{"formula": "Pd₅TlAs", "sg": "P4/mmm", "case": "neutral vacant Tl site (VTl), supercell size: 28 atoms", "xc": "r2SCAN", "density of electronic states g(E) within roughly 0.4 eV on either side of the Fermi level [states/eV per atom]": 0.307}